Computed values

## cubic sodium chlorate
DFT-r2SCAN results
maximum squared thickness-shear coupling factor: 0.0 %
max. e31,f (clamped film): 0.01 C/m2
maximum thin-film energy harvesting figure of merit: 0 GPa

## tetragonal chalcocite (dicopper sulfide)
DFT-r2SCAN results
maximum squared thickness-shear coupling factor: 0.0 %
max. e31,f (clamped film): 0.07 C/m2
maximum thin-film energy harvesting figure of merit: 0.05 GPa

## α-quartz beryllium difluoride [#152]
DFT-r2SCAN results
maximum squared thickness-shear coupling factor: 1.1 %
max. e31,f (clamped film): 0.10 C/m2
maximum thin-film energy harvesting figure of merit: 0.31 GPa

## GaNdBaO4 [#19]
DFT-r2SCAN results
maximum squared thickness-shear coupling factor: 0.0 %
max. e31,f (clamped film): 0.11 C/m2
maximum thin-film energy harvesting figure of merit: 0.08 GPa

## NaGaO2 [Pna21]
DFT-r2SCAN results
maximum squared thickness-shear coupling factor: 22.6 %
max. e31,f (clamped film): 1.20 C/m2
maximum thin-film energy harvesting figure of merit: 20.8 GPa

## LaFeIrO6 [P312]
r2SCAN+U and HSE06 results
maximum squared thickness-shear coupling factor: 0.7 %
max. e31,f (clamped film): 0.62 C/m2
maximum thin-film energy harvesting figure of merit: 1.3 GPa

## Ba5Re3O15Cl [P63cm]
DFT-r2SCAN results
maximum squared thickness-shear coupling factor: 2.1 %
max. e31,f (clamped film): 0.31 C/m2
maximum thin-film energy harvesting figure of merit: 0.98 GPa

## KCdN3O6 [#146]
DFT-r2SCAN results
maximum squared thickness-shear coupling factor: 6.9 %
max. e31,f (clamped film): 0.35 C/m2
maximum thin-film energy harvesting figure of merit: 1.7 GPa

## Ag2CaGeS4 [#23]
DFT-r2SCAN results
maximum squared thickness-shear coupling factor: 22.3 %
max. e31,f (clamped film): 0.98 C/m2
maximum thin-film energy harvesting figure of merit: 6.3 GPa

## AlSrSiH [#156]
DFT-r2SCAN results
maximum squared thickness-shear coupling factor: 2.4 %
max. e31,f (clamped film): 0.41 C/m2
maximum thin-film energy harvesting figure of merit: 1.1 GPa

## Pb2(BO3)Br [P321]
DFT-r2SCAN results
maximum squared thickness-shear coupling factor: 0.4 %
max. e31,f (clamped film): 0.15 C/m2
maximum thin-film energy harvesting figure of merit: 0.2 GPa